Computed values

r2SCAN+rVV10 shifted to the HSE06 gap run on K3PmDy2S6 (C2/m) finished: refractive index in the long-wavelength limit = 2.16, ε_inf = 4.68, n at 589 nm = 2.27, long-wavelength Δn = 0.109, birefringence Δn at 589 nm = 0.138, Abbe number = 15